Computed values

We ran r2SCAN meta-GGA on Pt$_6$NbMg in P4/mmm and found that its ΔH$_f$ is -0.73 eV atom⁻¹.
When ZnAlY$_6$Mg$_4$ in P2/c (2 + 2 superlattice) is calculated with r2SCAN meta-GGA, the ΔH$_f$ is -0.23 eV atom⁻¹.
We ran r2SCAN meta-GGA on LaGe in Cmcm and found that its ΔH$_f$ is -0.94 eV atom⁻¹.
When CuPd$_2$V in I4/mmm is calculated with HSE06 hybrid DFT, the ΔH$_f$ is -0.42 eV atom⁻¹.
When In$_2$Mg$_4$CaSrO$_2$ in P4/mmm (1 + 1 superlattice) is calculated with DFT (PBEsol), the ΔH$_f$ is -1.10 eV atom⁻¹.
We ran r2SCAN meta-GGA on SnAgYSe$_3$ in Cmcm and found that its ΔH$_f$ is -1.02 eV atom⁻¹.
We ran r2SCAN meta-GGA on Mg$_3$TiO$_8$B$_2$ in P2$_1$/m and found that its ΔH$_f$ is -2.89 eV atom⁻¹.
We ran SevenNet-l3i5 (machine-learned potential) on Al$_2$AuPdTa$_2$ in C2/m and found that its ΔH$_f$ is -0.36 eV atom⁻¹.
We ran r2SCAN meta-GGA on Fe$_6$V$_7$B$_8$ in P6/m and found that its ΔH$_f$ is -0.55 eV atom⁻¹.
When VMg$_4$O$_5$ in I4/m is calculated with r2SCAN+U, the ΔH$_f$ is -2.85 eV atom⁻¹.
We ran r2SCAN meta-GGA on CsTl3F6 in P21/c and found that its ΔH$_f$ is -2.20 eV atom⁻¹.
We ran PET-OMat-S (machine-learned potential) on ordered Sc$_{0.5}$In$_{0.5}$N in Pmmn and found that its ΔH$_f$ is -0.82 eV atom⁻¹.
We ran r2SCAN meta-GGA on Nb5Te in Cmmm and found that its ΔH$_f$ is -0.10 eV atom⁻¹.
When UB$_{12}$ in Fm-3m is calculated with PET-OMat-S (machine-learned potential), the ΔH$_f$ is -0.26 eV atom⁻¹. In experiments on it, the formation enthalpy is -103.5 kcal/mol (298 K).
We ran r2SCAN meta-GGA on Ga$_5$Pd$_2$Y in Immm and found that its ΔH$_f$ is -0.57 eV atom⁻¹.
We ran r2SCAN meta-GGA on Lu$_2$LiRbO$_4$ in Cmcm and found that its ΔH$_f$ is -3.06 eV atom⁻¹.
We ran r2SCAN meta-GGA on K$_3$NbOHF$_7$ in C2/c and found that its ΔH$_f$ is -3.00 eV atom⁻¹.
We ran r2SCAN meta-GGA on IrCoSrAs$_2$ in I-4m2 and found that its ΔH$_f$ is -0.65 eV atom⁻¹.
We ran AM05 on SnLa$_3$Sb$_2$ in Immm and found that its ΔH$_f$ is -1.00 eV atom⁻¹.
When GaRh$_6$Mo in P4/mmm is calculated with OFR2, the ΔH$_f$ is -0.31 eV atom⁻¹.
When SnMgLa$_2$O$_6$ in P2$_1$/c is calculated with r2SCAN meta-GGA, the ΔH$_f$ is -3.08 eV atom⁻¹.
When Hf$_4$YN$_5$ in I4/m is calculated with r2SCAN meta-GGA, the ΔH$_f$ is -1.89 eV atom⁻¹.
We ran r2SCAN meta-GGA on ScPt9Sb2 in P4/mmm and found that its ΔH$_f$ is -0.47 eV atom⁻¹.
We ran HSE06 hybrid DFT on CsRbLi2S2 in P4mm and found that its ΔH$_f$ is -1.28 eV atom⁻¹.
We ran r2SCAN+rVV10 on a random substitutional alloy of Pb$_{0.633}$Hg$_{0.367}$Te in Fm-3m and found that its ΔH$_f$ is -0.31 eV atom⁻¹.
We ran DFT (PBEsol) on Al$_4$Cu$_3$Rh in P4/mmm and found that its ΔH$_f$ is -0.42 eV atom⁻¹.
When TiLi$_2$F$_6$ in P-31m is calculated with DFT-LDA (remark: doubtful: it includes the strain energy of another functional's geometry), the ΔH$_f$ is -3.47 eV atom⁻¹.
When Pt$_2$B in P2$_1$/c is calculated with r2SCAN meta-GGA, the ΔH$_f$ is -0.26 eV atom⁻¹.
We ran r2SCAN+D3 on Sr6Rh in Pnma and found that its ΔH$_f$ is -0.13 eV atom⁻¹.
When Fe$_2$CoSi in Fm-3m is calculated with OFR2, the ΔH$_f$ is -0.19 eV atom⁻¹.
When half-Heusler SnNiTi in F-43m is calculated with r2SCAN meta-GGA, the ΔH$_f$ is -0.58 eV atom⁻¹.
When Y2Ni2Si in Immm is calculated with HSE06 hybrid DFT (remark: doubtful: it includes the strain energy of another functional's geometry), the ΔH$_f$ is -0.69 eV atom⁻¹.